{"formula": "Ba5PdPb4", "sg": "P-1", "xc": "DFT-r2SCAN", "density [g/cm3]": 6.76, "decomposition energy ΔEd (compound minus competing phases) [meV atom⁻¹]": 49, "cohesion energy [eV/atom]": 3.27, "electronic density of states at the Fermi level N(EF) [per eV per atom]": 0.33}
{"formula": "rock-salt CsI", "xc": "DFT-r2SCAN", "density [g/cm3]": 3.65, "cohesion energy [eV/atom]": 2.74, "measured": "CsI (Pm-3m): density 4.51 g/cm³ (298 K, unactivated), cohesive energy 2.7 eV per atom (from formation heats)"}
{"formula": "LuNiZnIn₄", "sg": "No. 123", "xc": "DFT-PBEsol", "density [g/cm3]": 8.99, "electronic density of states at the Fermi level N(EF) [per eV per atom]": 0.31}
{"formula": "V₃Fe", "sg": "No. 223", "xc": "DFT-r2SCAN", "density [g/cm3]": 6.96, "decomposition energy ΔEd (compound minus competing phases) [meV atom⁻¹]": 13, "cohesion energy [eV/atom]": 4.74, "electronic density of states at the Fermi level N(EF) [per eV per atom]": 0.89}
{"formula": "Li₃Mn₄Ni₄Ge₄", "sg": "No. 215", "xc": "DFT-r2SCAN", "density [g/cm3]": 6.66, "cohesion energy [eV/atom]": 3.79, "electronic density of states at the Fermi level N(EF) [per eV per atom]": 0.26}
{"formula": "ScRhSb", "sg": "Pnma", "xc": "DFT-r2SCAN", "density [g/cm3]": 7.77, "cohesion energy [eV/atom]": 4.99, "electronic density of states at the Fermi level N(EF) [per eV per atom]": 0.43}
{"formula": "Zr3Cu4Si2", "sg": "P-62m", "xc": "DFT-r2SCAN", "density [g/cm3]": 7.00, "decomposition energy ΔEd (compound minus competing phases) [meV atom⁻¹]": -13, "cohesion energy [eV/atom]": 5.23, "electronic density of states at the Fermi level N(EF) [per eV per atom]": 0.37}
{"formula": "BaAgP", "sg": "No. 187", "xc": "DFT-PBEsol", "density [g/cm3]": 6.09}
{"formula": "BaSc(BO₃)(CO₃)", "sg": "No. 11", "xc": "DFT-r2SCAN", "density [g/cm3]": 4.18, "cohesion energy [eV/atom]": 6.52}
{"formula": "Ge₄AsTe₅", "sg": "No. 44", "xc": "r²SCAN+rVV10", "density [g/cm3]": 6.26, "cohesion energy [eV/atom]": 3.20, "electronic density of states at the Fermi level N(EF) [per eV per atom]": 0.27}
{"formula": "LiRu2B2", "sg": "I41/amd", "xc": "DFT-r2SCAN", "density [g/cm3]": 7.76, "cohesion energy [eV/atom]": 5.54, "electronic density of states at the Fermi level N(EF) [per eV per atom]": 0.299}
{"formula": "MnCoP2", "sg": "Pmn21", "xc": "DFT-r2SCAN", "density [g/cm3]": 6.44, "decomposition energy ΔEd (compound minus competing phases) [meV atom⁻¹]": 70, "cohesion energy [eV/atom]": 4.20, "electronic density of states at the Fermi level N(EF) [per eV per atom]": 0.19}